Task: estimate the BEEF-vdW result for CdZn3SeTe3 (No. 160).
Answer: lowest zone-centre optic mode frequency (negative when imaginary) -31.11 cm^-1